Computed values

Ni₉BiSb₂O₃ in P3̄m1 by PBEsol+DMFT → electronic heat capacity coefficient γ 59.95 mJ/(mol K²)
SrSc₄Cu₅ in P4/mmm by r²SCAN → energy above hull 64 meV/atom, cohesive energy 3.91 eV/atom, states at Fermi level 0.68 per eV per atom, unenhanced Sommerfeld coefficient 15.9 mJ/(mol K²), density 5.28 g/cm³
Bi₃Te₂Se₂ in C2/m by r2SCAN+rVV10 → energy above hull 78 meV/atom, cohesive energy 2.85 eV/atom, states at Fermi level 0.38 per eV per atom, unenhanced Sommerfeld coefficient 6.23 mJ/(mol K²), density 7.51 g/cm³, formation energy with spin-orbit coupling -0.225 eV/atom
Zr₄NbN₄ in I4/m by PBEsol+DMFT → electronic heat capacity coefficient γ 8.127 mJ/(mol K²)
Zr₂TiBi in P4/mmm by r²SCAN → energy above hull 62 meV/atom, cohesive energy 4.85 eV/atom, states at Fermi level 0.57 per eV per atom, unenhanced Sommerfeld coefficient 5.36 mJ/(mol K²), density 8.19 g/cm³, formation energy with spin-orbit coupling -0.233 eV/atom
PdGeSe4 in P2/m by PBEsol+DMFT → electronic heat capacity coefficient γ 3.750 mJ/(mol K²)
Ba3MgFe2O9 in P-3m1 by r2SCAN+U → energy above hull 87 meV/atom, states at Fermi level 0.27 per eV per atom, unenhanced Sommerfeld coefficient 9.6 mJ/(mol K²), density 6.11 g/cm³
niobium(II) sulfide (NbS) in Cmcm by PBEsol+DMFT → electronic heat capacity coefficient γ 3.484 mJ/(mol K²)
Hf₄CoCu₃ in Pmm2 by r²SCAN → energy above hull 61 meV/atom, cohesive energy 5.41 eV/atom, states at Fermi level 0.72 per eV per atom, unenhanced Sommerfeld coefficient 13.52 mJ/(mol K²), density 12.02 g/cm³, formation energy with spin-orbit coupling -0.182 eV/atom
Pt3In2 with Au on 4 of 12 Pt sites and Zn on 3 of 8 In sites by r²SCAN → volume change on forming from the elements 1.50 %, heat of formation -0.451 eV/atom, energy above competing phases 0.035 eV/atom
Nb2MoO6 in Pbcn by PET-MAD, harmonic, at constant volume, on a structure that the potential relaxed and DFT didn't → harmonic heat capacity at 298 K by a learned potential 176.4 J/(mol K)
Co4Pd5 in I4/mmm by PBEsol+DMFT → electronic heat capacity coefficient γ 321.75 mJ/(mol K²)